| formula | symmetry | theory | result |
|---|---|---|---|
| CsVF5 | C2/c | r2SCAN+U | site-projected magnetic moment of V 0.78 μ_B |
| orthorhombic CrSr3As3 | Cmce | r2SCAN+rVV10 | site-projected magnetic moment of Cr 2.93 μ_B |
| TlNpBr6 | R-3 | r2SCAN+rVV10 | site-projected magnetic moment of Np 2.39 μ_B; site-projected magnetic moment of Br -0.08 μ_B |
| tetragonal IrCoSi | P4/nmm | r²SCAN | site-projected magnetic moment of Co 1.40 μ_B; site-projected magnetic moment of Ir 0.39 μ_B; site-projected magnetic moment of Si -0.05 μ_B |